DFT results

r2SCAN predicts that Ba2ZrTcO6 [Fm-3m] has an energy above the convex hull of 0.0 meV per atom, a cohesive energy E_c of 6.32 eV/atom and a crystallographic density D_x of 6.65 g cm⁻³.

r²SCAN+rVV10 with HSE06 band edges predicts that P4/mmm TiAl(101) on P21/c Ag2SiS3(001) (remark: this method failed a lab check: a barrier's change between two metals on one substrate) has an electron barrier height of 0.593 eV and a hole barrier height of 1.91 eV.

HSE06 gives substitutional Ag on the Cd site next to substitutional P on the Te site (Ag_Cd–P_Te) in zinc-blende CdTe [F-43m] a pairing energy for (Ag_Cd–P_Te)¹⁻ from Ag_Cd⁰ + P_Te¹⁻ (energy released on pairing) of 0.13 eV and a pairing energy for (Ag_Cd–P_Te)²⁻ from Ag_Cd¹⁻ + P_Te¹⁻ (energy released on pairing) of -0.54 eV.

r²SCAN + spin-orbit coupling predicts that holes in MgGeO3 [P21/m] has a Seebeck coefficient at 600 K and a carrier concentration of 1e+18 cm⁻³ of 850 uV/K, a Seebeck coefficient at 600 K and a carrier concentration of 1e+19 cm⁻³ of 652 uV/K, a Seebeck coefficient at 600 K and a carrier concentration of 1e+20 cm⁻³ of 454 uV/K and a Seebeck coefficient at 600 K and a carrier concentration of 1e+21 cm⁻³ of 258 uV/K.

r2SCAN predicts that ordered Zr0.5Ti0.5N [P4/mmm] has a N(E_F) of 0.41 per eV per atom.

HLE16 predicts that Y4C3 [I-43d] has an electron band mass of 0.27 m₀.

PBEsol predicts that AuLa3S6 [P-1] ((001)-plane biaxial strain: -1.2%) has a volume per atom of 24.6 Å³/atom.

r2SCAN gives TeO3 [P6322] a maximum polar LO phonon wavenumber of 832 cm⁻¹.

r2SCAN gives Au4Y3La [R-3m] an E_form of -0.88 eV/atom.

r2SCAN predicts that Al3Ir2Y2 [C2/m] has a volume-normalized absorption cross section of a small nanosphere in water (400–700 nm) of 18 μm²/μm³ and a volume-normalized absorption cross section of a small nanosphere in water (700–1350 nm) of 6.1 μm²/μm³.

r²SCAN+rVV10 with HSE06 band edges predicts that Immm Rb2PtS2(011) on P-3m1 MgCl2(0001) has a VBO (film − the substrate) of 5.59 eV and a CBO (film − the substrate) of 0.997 eV.

HSE06 gives ordered Hf0.5Zr0.5N [P6_3/mmc] a bandgap calculated with spin–orbit coupling (SOC) of 0.00 eV.

r²SCAN+rVV10 predicts that BiTlTe2 [R-3m] has an electron band mass of 0.15 m₀.

r²SCAN + spin-orbit coupling predicts that TaCs3F8 [P6_3mc] has a valence-band spin-splitting energy of 0.00 meV and a conduction-band spin splitting of 0.00 meV.

r2SCAN predicts that ReRa2KO6 [P2_1/c] has a mean atoms-in-molecules (AIM) charge on K of 0.82 e, a mean atoms-in-molecules (AIM) charge on Ra of 1.67 e, a mean atoms-in-molecules (AIM) charge on Re of 3.11 e and a mean atoms-in-molecules (AIM) charge on O of -1.21 e.

PBEsol predicts that RhIrSr2N2 [Pmmm] has a lowest optical-branch frequency at the BZ center (negative for an imaginary mode) of 70.53 cm⁻¹.

r²SCAN with HSE06 band edges gives an O-site vacancy (V_O) in B2O3-II (Wyck. 4a, frac. coords. 0 0.25 0.93) (remark: further charges may be stable) an unpaired electron count at charge +2 of 0.00, an unpaired electron count at charge 0 of 0.00 and an unpaired electron count at charge -1 of 1.

r²SCAN + spin-orbit coupling predicts that C26H36Al2Cl6N2 [P-1] has a valence-band spin-splitting energy of 0.00 meV, a spin-splitting parameter α of the valence band of 0.00 eV Å, a conduction-band spin splitting of 0.00 meV and a k-linear conduction-band spin-splitting coefficient of 0.00 eV Å.

r²SCAN+rVV10 predicts that PdLi2Cl5 [Cmcm] has a N(E_F) of 0.071 per eV per atom.

r2SCAN gives Ni2MnLa [R-3m] an elastic stiffness C11 of 149 GPa, an elastic stiffness C12 of 48.3 GPa, an elastic stiffness C13 of 55.9 GPa, an elastic stiffness C33 of 124 GPa, an elastic stiffness C44 of 20.2 GPa and an elastic stiffness C14 of -3.3 GPa.

r2SCAN predicts that InAu2Ba2 [C2/c] has a mean Bader basin volume V_Bader of Ba of 28.8 Å^3, a mean Bader basin volume V_Bader of Au of 31.5 Å^3 and a mean Bader basin volume V_Bader of In of 32.7 Å^3.

HISS predicts that CuAgHgI4 [I-4] has a volume per atom of 36.3 Å³/atom.

PBEsol predicts that the (111) surface of alpha′-Ag3In [Pm-3m] (7.2 Å film) has an E_vac − E_F of 4.55 eV.

r2SCAN predicts that SrGa2Sb2O7 [R32] has a dimensionless Fröhlich coupling strength for electrons of 5.73, an α_h of 6.72 and an average longitudinal optical (LO) phonon energy of 30 meV.

PET-OMat-S (machine-learned potential) gives CoTi2Si2 [P4/mbm] a lowest optical-branch frequency at the BZ center (negative for an imaginary mode) of 120.4 cm⁻¹.

r2SCAN predicts that Al4Ga2Ba3 [P-6m2] has an E_form of -0.37 eV/atom.

r²SCAN+rVV10 gives Ru2TeSe3 [Pm] a N(E_F) of 0.15 per eV per atom.

r2SCAN predicts that ZrMn2S4 [P4_122] has a hole effective mass in the ab plane of 0.82 m₀ and a hole effective mass along the c axis of 3.5 m₀.

r²SCAN+rVV10 predicts that InSrKAs2 [C2/m] has an electron effective mass along b of 0.10 m₀, a m_e* at 9° from a of 0.13 m₀ and an effective electron mass at 9° to the ab-plane normal of 0.28 m₀.

r²SCAN+rVV10 gives (H3O)Cl·H2O [P2_1/c] an elastic stiffness C11 of 22.4 GPa, an elastic stiffness C12 of 12.9 GPa, an elastic stiffness C13 of 18.3 GPa, an elastic stiffness C22 of 33.3 GPa, an elastic stiffness C23 of 18.1 GPa and an elastic stiffness C33 of 40.4 GPa.

HSE06 predicts that PtCoW2Si2 [R-3m] has a volume per atom of 15.9 Å³/atom.

r²SCAN+U predicts that Fe2PbTeO6 [Cmc2_1] has a modulus of rigidity of 46 GPa and a Young's modulus of 117 GPa.